Computed values

Task: estimate the MACE-MPA-0 (machine-learned potential) result for CaInI3 (Cmcm, orthorhombic).
Answer: volume of the unit cell 826.5 Å³ and number of atoms in the cell 20

Task: estimate the r²SCAN+rVV10 result for GdAs (Fm-3m).
Answer: cell volume 201.4 Å³ and number of formula units Z 4

Q: What does r²SCAN give for PbSn4Se5 (R-3m, rhombohedral)?
A: The unit cell volume (hexagonal axes) is 830.6 Å³, the number of atoms in the cell is 30 and the volume per atom is 27.69 Å³.

Q: What does r²SCAN give for α-CaF2?
A: The cell volume is 160.1 Å³ and the number of atoms in the cell is 12.

Task: estimate the r²SCAN result for LaScPd2Ge2 (P-3m1).
Answer: volume of the conventional unit cell 119.6 Å³ and number of atoms in the cell 6

Task: estimate the PBEsol result for monoclinic Cu2GeS3.
Answer: unit cell volume (Z = 4) 430.6 Å³ and volume per atom 17.94 Å³

Task: estimate the PET-OMAD-S (machine-learned potential) result for Mg2ZnSTe2 (P3m1, trigonal).
Answer: unit cell volume (Z = 1) 167.8 Å³

Task: estimate the SevenNet-0 (machine-learned potential) result for LuGa3O6 (Cm, monoclinic).
Answer: unit-cell volume 241.2 Å³, number of formula units Z 2 and volume per atom 12.06 Å³

Task: estimate the r²SCAN+rVV10 result for Ga3CrTe6 (C2/m, monoclinic).
Answer: unit cell volume 1203 Å³ and number of formula units Z 4

Q: What does PBEsol give for SrLa2 (I4/mmm)?
A: The cell volume is 233.3 Å³, the number of formula units Z is 2 and the volume per atom is 38.88 Å³.

Q: What does r²SCAN give for CsTa3Se6 (P-62m)?
A: The conventional cell volume (10 atoms) is 293.8 Å³ and the volume per atom is 29.38 Å³.

Task: estimate the PET-OMat-S+D3(BJ) (machine-learned potential) result for SnGeO4 (I41/amd, tetragonal).
Answer: unit cell volume 280.9 Å³ and number of atoms in the cell 24